We ran r2SCAN on PaRuPH (space group P4/nmm) and found that its states at Fermi level with spin-orbit coupling is 0.56 per eV per atom.
When La5Sn2Si (space group Pbam) is calculated with r2SCAN, the states at Fermi level with spin-orbit coupling is 0.54 per eV per atom.